Formula & Symmetry & Case & Method & Remark & Midgap formation energy [eV] \\
\hline
CaFe2O4-type SrY$_{2}$O$_{4}$ & - & V$_{O}$, Wyckoff 4c, x = 0.49, y = 0.25, z = 0.28, in the chemical potential limit that most favors the defect & r²SCAN with HSE06 band edges & further charges may be stable & -0.86 \\
orthorhombic Ru$_{2}$Si$_{3}$ & - & Sb$_{Si}$, position 8d, fractional coordinates 0.13, 0.4, 0.4, growth limit with the lowest E$_{form}$ for this defect & r²SCAN with HSE06 band edges & further charges may be stable & 1.09 \\
β-TeO$_{2}$ & Pbca & O$_{i}$, defect formation energy minimized over growth conditions & r²SCAN+rVV10 with HSE06 band edges & further charges may be stable & 1.62 \\
GaAlO$_{3}$ & Pna2$_{1}$ & O$_{i}$, defect formation energy minimized over growth conditions & r²SCAN with HSE06 band edges & further charges may be stable & 3.42 \\
Nb$_{2}$SiTe$_{4}$ & P2$_{1}$/c & V$_{Te}$, crystallographic site 4e at (0.38, 0.52, 0.62), synthesis conditions most favoring the defect & r²SCAN+rVV10 with HSE06 band edges & - & 2.30 \\
2H β-CuSCN & - & Cl$_{S}$, chemical potential limit: equilibrium with host decomposition phases & r²SCAN with HSE06 band edges & - & 0.55 \\
Ca3(BO3)2 & R-3c & Si on B's site, in the growth that favours it most & r²SCAN with HSE06 band edges & - & 2.13 \\
AgBiS$_{2}$ & R-3m & F$_{S}$, defect formation energy minimized over growth conditions & r²SCAN with HSE06 band edges & further charges may be stable & 0.70 \\
Cd$_{4}$SeS$_{3}$ & R3m & Se$_{i}$, defect formation energy minimized over growth conditions & r²SCAN+rVV10 with HSE06 band edges & further charges may be stable & 1.71 \\
Th3P4-type Hf$_{3}$N$_{4}$ & - & V$_{N}$, chemical potential limit: equilibrium with host decomposition phases & r²SCAN with HSE06 band edges & further charges may be stable & 2.50 \\
SrCa$_{3}$O$_{4}$ & Pm-3m & Ca$_{Sr}$, defect formation energy minimized over growth conditions & r²SCAN with HSE06 band edges & Its formation energy is below zero at every Fermi level, so either the crystal takes up this defect in bulk, or a competing phase that would limit it isn't listed & -0.40 \\
Bi$_{2}$Pt$_{2}$O$_{7}$ & Fd-3m & F$_{O}$, Wyckoff 8a, (x, y, z) = (0.12, 0.12, 0.12), μ$_{i}$ fixed by the compound's decomposition products & r²SCAN with HSE06 band edges & further charges may be stable & 1.07 \\
AgCd2GaSe4 & I-42m & Cd on Ga's site, in the growth that favours it most & r²SCAN+rVV10 with HSE06 band edges & - & 0.65 \\
CuPdSbS$_{3}$ & P2$_{1}$2$_{1}$2$_{1}$ & H$_{i}$, defect formation energy minimized over growth conditions & r²SCAN with HSE06 band edges & - & 1.31 \\
Mg$_{4}$Sb$_{2}$O$_{9}$ & P-3c1 & Si$_{Sb}$, defect formation energy minimized over growth conditions & r²SCAN with HSE06 band edges & further charges may be stable & 2.63 \\
CuInSeS & Cc & In$_{Cu}$, defect formation energy minimized over growth conditions & r²SCAN with HSE06 band edges & - & 0.48 \\
SrSeO$_{3}$ & P2$_{1}$/m & La$_{Sr}$, defect formation energy minimized over growth conditions & r²SCAN with HSE06 band edges & - & 0.26 \\
Ga2Al2As2O9 & Pbam & As on Ga's site, in the growth that favours it most & r²SCAN with HSE06 band edges & further charges may be stable & 1.16 \\
YScO2Se & P21/m & Se on O's site, site 2e at 0.97 0.25 0.1, in the growth that favours it most & r²SCAN with HSE06 band edges & - & 2.49 \\
PbFCl-type NdSF & - & H$_{i}$, defect formation energy minimized over growth conditions & r²SCAN with HSE06 band edges & - & 1.16 \\
cation-ordered rock-salt Li$_{3}$NbO$_{4}$ & - & Er$_{Li}$, defect formation energy minimized over growth conditions & r²SCAN with HSE06 band edges & further charges may be stable & -1.05 \\
TiSi2O6 & C2/c & O vacancy, site 8f at 0.14 0.49 0.96, in the growth that favours it most & r²SCAN with HSE06 band edges & - & -0.55 \\
Mg$_{2}$SnGeP$_{4}$ & I-4 & V$_{Sn}$, defect formation energy minimized over growth conditions & r²SCAN with HSE06 band edges & further charges may be stable & 2.38 \\
zinc-blende MgTe & - & Fe$_{Mg}$, defect formation energy minimized over growth conditions & r²SCAN+rVV10 with HSE06 band edges & - & 0.61 \\
Bi$_{2}$TeS$_{2}$ & R3m & V$_{Te}$, defect formation energy minimized over growth conditions & r²SCAN+rVV10 with HSE06 band edges & further charges may be stable & 0.67 \\
HfO$_{2}$ & Pca2$_{1}$ & N$_{i}$, defect formation energy minimized over growth conditions & r²SCAN with HSE06 band edges & further charges may be stable & 5.29 \\
MgCN$_{2}$ & P6$_{3}$/mmc & Sc$_{Mg}$, defect formation energy minimized over growth conditions & r²SCAN with HSE06 band edges & further charges may be stable & 1.46 \\
La$_{3}$BeAlS$_{7}$ & P6$_{3}$ & Zr$_{La}$, defect formation energy minimized over growth conditions & r²SCAN with HSE06 band edges & - & 0.87 \\
FeOCl-type TiNBr & - & V$_{Ti}$, chemical potential limit: equilibrium with host decomposition phases & r²SCAN+rVV10 with HSE06 band edges & - & 5.04 \\
KSc$_{2}$F$_{7}$ & Cmmm & K$_{i}$, defect formation energy minimized over growth conditions & r²SCAN with HSE06 band edges & further charges may be stable & -2.29 \\
Cu$_{2}$HgIn$_{2}$S$_{5}$ & Cm & Hg$_{In}$, Wyckoff 2a (0.79, 0, 0.81), at the chemical potential limit that most favors the defect & r²SCAN with HSE06 band edges & - & 0.17 \\
Mg$_{2}$HgCdSe$_{4}$ & I-42m & Li$_{Hg}$, defect formation energy minimized over growth conditions & r²SCAN+rVV10 with HSE06 band edges & further charges may be stable & 0.36 \\